formula, symmetry, method, mean N–neighbor distance (6 nearest neighbors) [Å]
TaNb3N4, Cm, DFT (r2SCAN), 2.233